{"formula": "cubic LuH₂", "xc": "r²SCAN+rVV10", "unit cell volume [Å³]": 123.2, "number of atoms in the cell": 12}
{"formula": "Be₂Mg₄CaSr₂N₆", "sg": "Cm", "xc": "HSEsol", "unit cell volume [Å³]": 409.2, "number of atoms in the cell": 30}
{"formula": "AlGaIn₆N₈", "sg": "P3m1", "xc": "LDA", "unit cell volume [Å³]": 221.9, "number of formula units Z": 1, "volume per atom [Å³]": 13.87}
{"formula": "FeMnO₃", "sg": "R3c", "xc": "PBE", "unit cell volume (hexagonal axes) [Å³]": 302.0, "number of formula units Z": 6}
{"formula": "ThO2", "sg": "Fm-3m", "xc": "r²SCAN+rVV10", "unit cell volume (Z = 4) [Å³]": 174.5, "volume per atom [Å³]": 14.54}
{"formula": "InRu₂Ta", "sg": "Fm-3m", "xc": "PBEsol", "unit cell volume [Å³]": 250.0, "number of formula units Z": 4, "volume per atom [Å³]": 15.62}
{"formula": "Ra2TeH2", "sg": "I4/mmm", "xc": "PET-MAD-S 1.6 (machine-learned potential)", "unit cell volume [Å³]": 307.6, "number of atoms in the cell": 10}
{"formula": "Ni₂KTe₂", "sg": "I4/mmm", "xc": "r2SCAN", "unit cell volume [Å³]": 240.4, "number of formula units Z": 2, "volume per atom [Å³]": 24.04}
{"formula": "Al₁₂Pt₂SrBa", "sg": "I4/mmm", "xc": "r2SCAN", "unit cell volume [Å³]": 648.7, "number of formula units Z": 2, "volume per atom [Å³]": 20.27}
{"formula": "PbIn₅Ba₅", "sg": "P-6m2", "xc": "r2SCAN", "unit cell volume (11 atoms) [Å³]": 403.6}
{"formula": "MgCa₅", "sg": "P-6m2", "xc": "r2SCAN", "unit cell volume (6 atoms) [Å³]": 240.4}
{"formula": "GdLiO₂", "sg": "C2/m", "xc": "r2SCAN", "unit cell volume [Å³]": 923.2, "number of atoms in the cell": 80}
{"formula": "TiSi2-type Al₂Ru", "xc": "LDA", "unit cell volume (Z = 8) [Å³]": 322.3}
{"formula": "AgNb₃", "sg": "P4/nmm", "xc": "PET-OMat-S (machine-learned potential)", "unit cell volume (Z = 2) [Å³]": 145.6}
{"formula": "Cu₁₅Mg₂Y₂", "sg": "R-3m", "xc": "r2SCAN", "unit cell volume (hexagonal axes, Z = 3) [Å³]": 800.3}
{"formula": "Co₂N", "sg": "Pnnm", "xc": "r2SCAN", "unit cell volume (6 atoms) [Å³]": 54.96}
{"formula": "RbKSiF₂Cl₄", "sg": "Cm", "xc": "WC", "unit cell volume [Å³]": 421.2, "number of formula units Z": 2, "volume per atom [Å³]": 23.40}
{"formula": "Al₂NiCo", "sg": "P2₁/m", "xc": "PBEsol", "unit cell volume (Z = 2) [Å³]": 96.14}
{"formula": "Mn₃PrAs₂", "sg": "P6/mmm", "xc": "PBE", "unit cell volume (6 atoms) [Å³]": 98.40}
{"formula": "Zn₄CuLiLa₂", "sg": "Amm2", "xc": "PET-MAD-S 1.6 (machine-learned potential)", "unit cell volume (16 atoms) [Å³]": 310.2}
{"formula": "alpha-PbO2-type SnO₂", "xc": "PET-OMat-S (machine-learned potential)", "unit cell volume [Å³]": 148.5, "number of formula units Z": 4}
{"formula": "K2Na2Cu4TeSe3", "sg": "Cm", "xc": "PBEsol", "unit cell volume [Å³]": 542.1, "number of formula units Z": 2}
{"formula": "Ta2AgCo3Ni2", "sg": "Cmmm", "xc": "PBEsol", "unit cell volume (16 atoms) [Å³]": 200.1}
{"formula": "GaAl3P3As", "sg": "Pmm2", "xc": "GFN1-xTB (tight binding)", "unit cell volume [Å³]": 173.5, "number of formula units Z": 1}